With r2SCAN meta-GGA, we obtain for Ba1 Pd3 Zn2 in P6/mmm, no. 191 a superconducting temperature at other mu star (0.10) of 0.00 K and a superconducting temperature at other mu star (0.16) of 0.00 K. With PBEsol + SOC, we obtain for L12 TaIr$_3$ a superconducting temperature at other mu star (0.10) of 0.00 K and a superconducting temperature at other mu star (0.16) of 0.00 K.